Calculated properties

LDA run on Cs2ZnCl2Br2 [I4/mmm] finished: volume = 30 Å³/atom